First-principles data

cubic CaMn7O12 | r2SCAN+U | unscreened plasma energy of free electrons: 2.86 eV | lowest plasmon: 9.94 eV | sunlight absorbed by an opaque piece: 71 % | daylight through a 10 nm film: 76 % | mean interband ε2 from 800 to 2500 nm: 6.6
CaNi2Zn3 in P6/mmm | r²SCAN | unscreened plasma energy of free electrons: 4.62 eV | least unscreened plasma energy over polarisations: 3.63 eV | lowest plasmon: 12.52 eV | plasmonic quality −ε1/ε2 at 633 nm: 0.43 | sunlight absorbed by an opaque piece: 35 % | daylight through a 10 nm film: 33 %
tetragonal CaMg2In9 in P4/mmm | r²SCAN | unscreened plasma energy of free electrons: 7.06 eV | least unscreened plasma energy over polarisations: 6.45 eV | lowest plasmon: 11.40 eV | plasmonic quality −ε1/ε2 at 633 nm: 2.2 | sunlight absorbed by an opaque piece: 13 % | daylight through a 10 nm film: 18 %
monoclinic Sc2Pd2Ag in C2/c | r²SCAN | unscreened plasma energy of free electrons: 3.32 eV | least unscreened plasma energy over polarisations: 2.44 eV | lowest plasmon: 10.23 eV | plasmonic quality −ε1/ε2 at 633 nm: 0.12 | sunlight absorbed by an opaque piece: 44 % | daylight through a 10 nm film: 35 %
tetragonal ZrPt6Ga in P4/mmm | r²SCAN | unscreened plasma energy of free electrons: 3.66 eV | least unscreened plasma energy over polarisations: 3.60 eV | lowest plasmon: 23.85 eV | sunlight absorbed by an opaque piece: 43 % | daylight through a 10 nm film: 15 % | width of hyperbolic range: 0.00 eV
monoclinic Mg3In4Sn in C2/m | r²SCAN | unscreened plasma energy of free electrons: 7.86 eV | least unscreened plasma energy over polarisations: 6.73 eV | lowest plasmon: 11.71 eV | plasmonic quality −ε1/ε2 at 633 nm: 1.7 | sunlight absorbed by an opaque piece: 14 % | daylight through a 10 nm film: 14 %
monoclinic La2Rh2Si in C2/c | r²SCAN | unscreened plasma energy of free electrons: 2.52 eV | least unscreened plasma energy over polarisations: 2.21 eV | lowest plasmon: 12.13 eV | sunlight absorbed by an opaque piece: 45 % | daylight through a 10 nm film: 23 % | width of hyperbolic range: 0.00 eV
Y3Ni3Zn8 in Immm | r²SCAN | unscreened plasma energy of free electrons: 3.79 eV | least unscreened plasma energy over polarisations: 2.97 eV | lowest plasmon: 13.56 eV | plasmonic quality −ε1/ε2 at 633 nm: 0.59 | sunlight absorbed by an opaque piece: 33 % | daylight through a 10 nm film: 28 %
tetragonal Li4RhPdCd2 in P-4m2 | r²SCAN | unscreened plasma energy of free electrons: 5.10 eV | least unscreened plasma energy over polarisations: 5.04 eV | lowest plasmon: 6.25 eV | plasmonic quality −ε1/ε2 at 633 nm: 0.83 | sunlight absorbed by an opaque piece: 30 % | daylight through a 10 nm film: 33 %
hexagonal Zr5Si3S in P6_3/mcm | r²SCAN | unscreened plasma energy of free electrons: 2.64 eV | least unscreened plasma energy over polarisations: 2.31 eV | lowest plasmon: 18.12 eV | sunlight absorbed by an opaque piece: 48 % | daylight through a 10 nm film: 24 % | width of hyperbolic range: 0.00 eV
tetragonal Cu3SiS4 in I-42m | r²SCAN | unscreened plasma energy of free electrons: 2.59 eV | least unscreened plasma energy over polarisations: 2.49 eV | lowest plasmon: 1.34 eV | width of clear window above plasmon: 0.00 eV | sunlight absorbed by an opaque piece: 72 % | daylight through a 10 nm film: 89 %
monoclinic Ba4Sn5Ge2 in P2/m | r²SCAN | unscreened plasma energy of free electrons: 2.54 eV | least unscreened plasma energy over polarisations: 2.38 eV | lowest plasmon: 10.66 eV | plasmonic quality −ε1/ε2 at 633 nm: 0.05 | sunlight absorbed by an opaque piece: 50 % | daylight through a 10 nm film: 33 %